According to r2SCAN+rVV10, GeBPO5 [No. 19] has a density of 3.06 g/cm³, an energy above competing phases of 65 meV/atom and a cohesive energy of 5.70 eV/atom.
According to GGA-PBEsol, CsScC2S6 [R-3] (on the lattice of CsAlC2S6) (remark: doubtful) has a mean electronic relative permittivity of 5.972 and a long-wavelength refractive index (mean over directions) of 2.444.
According to r2SCAN+U and HSE06, MnTiSb2O8 [Cmmm] has a static dielectric constant of 19.
At the r2SCAN with HSE06 band edges level, interstitial Sc in ScVO2(SeO3)2 [P21/c] (remark: further charges may be stable) shows a unpaired electrons (charge +3) of 0.00 and a unpaired electrons (charge 0) of 1.
According to GGA-PBEsol, VFe2Cu [No. 119] (in the unit cell of VCuPd2) (remark: doubtful) has a lowest optical phonon at the zone centre (negative if imaginary) of 130.9 cm⁻¹.
According to the Bethe-Salpeter equation (on r2SCAN's bands), HBr phase III [Cmc21] has a binding energy of the lowest singlet exciton by the Bethe-Salpeter equation of 1.486 eV, a height of the lowest singlet exciton above the lowest triplet of 673.0 meV, a total oscillator strength of the first bright exciton of 20.13 per nm³, a separation of the lowest singlet from the first that isn't dark of 0.000 meV and a height of the first bright exciton above the lowest singlet of 703 meV.
At the r2SCAN meta-GGA level, Hf2Si [I4/mcm] shows a mean linear thermal expansion at 300 K of 6.9 ppm/K, a mean linear thermal expansion from 300 to 1000 K of 7.4 ppm/K, a fully quasi harmonic thermal expansion at 300 K of 7.1 ppm/K, a mean Gruneisen parameter at 300 K of 1.46, a thermal pressure at 300 K of 3.0 MPa/K and a zero point swelling of 0.31 % of volume.
According to r2SCAN meta-GGA, InTi4N5 [No. 10] has a magnetic moment of 0.0 μB/atom.
At the r2SCAN meta-GGA level, Zr(PO4)F [No. 15] shows a mean on site force constant (Zr) of 406 N/m, a mean on site force constant (P) of 1008 N/m, a mean on site force constant (O) of 352 N/m and a mean on site force constant (F) of 119 N/m.
According to r2SCAN+rVV10, the (110) surface of SOF2 [P21] (remark: may be polar) has a surface energy of 0.3 J/m2.
At the SevenNet-0 (machine-learned potential) level, TiCoNi2 [No. 123] shows a lowest optical phonon at the zone centre (negative if imaginary) of 146.2 cm⁻¹.
According to r2SCAN meta-GGA, the ScCu4Sn(100) surface [No. 216] (Sc-terminated, with 2 Cu beneath) has a work function of 3.3 eV.
At the BLYP level, KIrSe2 [R-3m] shows a hole mass (harmonic mean over directions) of 0.968 m_e.
At the r2SCAN + spin-orbit coupling level, BiIn2S4 [No. 74] (remark: The undoped crystal's own electrons and holes change the coefficient by 10 μV/K or more up to 10²¹ per cm³ at 300 K, up to 10²¹ at 600 K and up to 10²¹ at 900 K, and the second set's often at heavier doping and lower temperature too. Those values, of which some even have their sign reversed, hang on the overlap, and on giving electrons and holes the same relaxation time. r2SCAN can close a real gap. HSE06 gives these bands no gap) shows a undoped conductivity over relaxation time (a, 300 K) of 140 ×10¹⁸ per Ω m s, a undoped conductivity over relaxation time (a, 600 K) of 140 ×10¹⁸ per Ω m s, a undoped conductivity over relaxation time (a, 900 K) of 140 ×10¹⁸ per Ω m s, a undoped conductivity over relaxation time (b, 300 K) of 240 ×10¹⁸ per Ω m s, a undoped conductivity over relaxation time (b, 600 K) of 240 ×10¹⁸ per Ω m s and a undoped conductivity over relaxation time (b, 900 K) of 240 ×10¹⁸ per Ω m s.
At the GGA-PBEsol level, PbSi3 [No. 12] (in the unit cell of GeSi3) shows a lowest optical phonon at the zone centre (negative if imaginary) of -40.40 cm⁻¹.
According to r2SCAN meta-GGA, HfNbSnC [No. 186] has a formation energy of -0.6 eV/atom.